DFT results

crystal & space group & system & method & remark & lowest optical phonon at the zone centre (negative if imaginary) [cm⁻¹] \\
\hline
copper indium telluride & #122 & - & PET-MAD-S 1.6 (machine-learned potential) & - & 52.53 \\
AlGa$_{2}$InP$_{4}$ & #111 & - & GGA-PBEsol & - & 78.23 \\
ZrSi2 & Cmcm & -3% uniaxial strain along [100] & PET-OMat-S (machine-learned potential) & - & 153.9 \\
CdLiCsO$_{2}$ & #12 & - & MACE-MPA-0 (machine-learned potential) & - & 28.88 \\
VGe & #198 & - & PET-MAD-S 1.6 (machine-learned potential) & - & 120.2 \\
Nb$_{2}$ScB$_{6}$ & #191 & - & HSEsol & - & 246.4 \\
BeCd$_{2}$S$_{2}$Te & #156 & - & PET-OMAD-S (machine-learned potential) & - & 41.05 \\
SnCdCu$_{2}$Te$_{4}$ & #121 & -0.8% uniaxial strain along [001] & GGA-PBEsol & - & 41.16 \\
PtNb$_{7}$ & #166 & - & GGA-PBEsol & - & 99.80 \\
Cd3Hg2Se5 & R3m & +1% biaxial strain in the (10-10) plane & GGA-PBEsol & - & 18.40 \\
LuKO$_{2}$ & #194 & +2.25% shear strain between [1-100] and [11-20] & r²SCAN & - & 41.92 \\
CSe & #198 & - & rVV10 & doubtful & 45.32 \\